Computed values

- Li$_{2}$C$_{2}$O$_{4}$·10H$_{2}$O (P-1): r2SCAN+rVV10 magnetic moment 0.00 μB/formula unit
- Rb2FeF5 (P4/mmm): B1WC total spin moment 0.00 μB per formula unit
- Co$_{2}$Ni$_{3}$Cu$_{2}$ (Cm): r2SCAN meta-GGA (remark: another spin order may be lower) magnetic moment 5.55 μB per formula unit
- RbPd$_{3}$GeSi (Ima2): r2SCAN meta-GGA magnetic moment per formula unit 0.00 μB
- Co$_{2}$GaGe (Fm-3m): HSE12s total magnetic moment 2.22 μB per formula unit
- Na$_{7}$Ir$_{8}$O$_{24}$ (R3): r2SCAN meta-GGA (remark: the magnetic order is undecided) magnetic moment 1.00 μB per formula unit
- CuZn$_{2}$AlTe$_{4}$ (I-42m): r2SCANh total spin moment per formula unit 0.00 μB
- YSc$_{2}$Te (Cmcm): r2SCAN+rVV10 (remark: the magnetic order is undecided) net magnetic moment 0.94 μB/formula unit
- Mn$_{4}$NiCu$_{5}$ (P3m1): DFT (PBEsol) (remark: not the ground state; doubtful) magnetic moment per formula unit 1.49 μB
- IrCo$_{5}$ (Amm2): DFT (PBEsol) total spin moment 8.19 μB per formula unit
- LiTlCl$_{2}$ (I4/mcm): r2SCANh magnetic moment 0.00 μB/formula unit
- Ba2SrLaRu2Nb2O12 (P42/nnm): r2SCAN meta-GGA net magnetic moment 1.0 μB/formula unit